First-principles data

We ran rev-vdW-DF2 on Hf3Ru4Al [R-3m] and found that its density of states within about 0.2 eV of the Fermi energy is 0.401 states/eV per atom.
When cubic Pd13Te3 (111) with a trigonal Ti2O (0001) overlayer is calculated with r²SCAN+rVV10, the work of interfacial separation is 4.45 J m⁻², the shortest interfacial contact distance is 2.41 Å and the work function of Ti2O minus that of Pd13Te3 is -0.06 eV.